DFT results

- FrAmF6 (space group R-3): r2SCAN mean electron effective mass 39.00 m_e
- Sr3Cr2NbO9 (space group P-3m1): r2SCAN+U mean electron effective mass 5.50 m_e
- Na2PaUO6 (space group P21/c): r2SCAN mean electron effective mass 5.10 m_e
- CdZn4SeTe4 (space group Imm2): HSE06 mean electron effective mass 0.11 m_e